potassium yttrium indium bromide KYIn2Br6 (space group R3, No. 146), neutral yttrium-on-indium antisite (Y_{In}) (site 1 of 2), simulation box of 30 atoms by MS0 => calculated widest gap near the Fermi level 2.185 eV, calculated gap between filled and empty levels 0.000 eV
gallium aluminum oxide GaAlO3 (space group R32, No. 155), vacant gallium site (Va_{Ga}) by r2SCAN with HSE06 band edges => emission width at 300 K (electron capture at charge -2) 0.78 eV
lithium calcium antimonide Li4CaSb2 (space group R-3m, No. 166) by DFT-LDA => calculated smallest direct gap 1.623 eV
F (space group Cmce, No. 64) by r2SCAN+rVV10 => hole mass (along a) 8.5 m_e, hole mass (along b) 12 m_e, hole mass (along c) 47 m_e
intermetallic Ni2Pt8Ga (space group C2/m, No. 12) by DFT (r2SCAN) => calculated band gap 0.0 eV
tetragonal TeO2 (101)/cubic BaSnO3 (100) interface by r2SCAN+rVV10 with HSE06 band edges => valence offset (film less substrate) 0.123 eV, conduction offset (film less substrate) 1.66 eV
thallium copper thorium selenide TlCuThSe3 (space group Cmcm, No. 63), hydrogen in an interstitial position (H_{i}), at the allowed chemical potentials that minimize its formation energy by r2SCAN+rVV10 with HSE06 band edges => formation energy with Fermi level at valence band top (charge +1) 0.91 eV, formation energy with Fermi level at valence band top (charge 0) 1.78 eV, formation energy with Fermi level at valence band top (charge -1) 2.72 eV
intermetallic Ni5ZnGa2 (space group I4/mmm, No. 139) by DFT (r2SCAN) => electrons per atom (filled shells, Ni 3d) 8.9, band centre from the Fermi level (filled shells, Ni 3d) -1.93 eV, electrons per atom (filled shells, Zn 3d) 9.9, band centre from the Fermi level (filled shells, Zn 3d) -7.45 eV, electrons per atom (filled shells, Ga 4s) 1.2, band centre from the Fermi level (filled shells, Ga 4s) -7.79 eV
La6Ge2Sb3Te (space group C2/m, No. 12) by r2SCAN+rVV10 => shear modulus 28.4 GPa, Young's modulus 73.1 GPa, Poisson ratio 0.29, density 6.13 g/cm³, hydrostatic bulk modulus 57.5 GPa, universal anisotropy index 2.1
Ni2Ta9S6 (space group P-62m), dilute Mn solute by DFT (r2SCAN) (remark: it replaces Ni; with a chemical potential of -0.58 eV for the replaced atom) => heat of solution from its element 0.28 eV
hexagonal YCu5 (0001)/tetragonal InGaSb2 (100) [zincblende (110)] by r2SCAN+rVV10 (remark: this method failed a lab check: work of separation) => work of separation 1.80 J/m²
strontium calcium hafnium antimonide SrCa3Hf4Sb8 (space group R-3m, No. 166), at p = 4 GPa by hybrid DFT (HSE06) => calculated band gap 0.0 eV
intermetallic Sr2AgGa (space group P4/mmm, No. 123) by DFT (r2SCAN) => nearest neighbours (Sr–Ga) 3.35 Å, nearest neighbours (Sr–Ag) 3.39 Å
Cd2Si2P3As (space group C2, No. 5) by DFT (PBEsol) => calculated smallest direct gap 1.164 eV
GdHPo (space group P-6m2, No. 187) by DFT (r2SCAN) => magnetic moment 0.0 μB per atom
barium nickel arsenide BaNi2As4 (space group Fddd, No. 70) by DFT (r2SCAN) => electrons per atom (filled shells, Ba 5p) 6.0, band centre from the Fermi level (filled shells, Ba 5p) -13.75 eV, electrons per atom (filled shells, Ni 3d) 8.9, band centre from the Fermi level (filled shells, Ni 3d) -2.09 eV, electrons per atom (filled shells, As 4s) 1.7, band centre from the Fermi level (filled shells, As 4s) -11.46 eV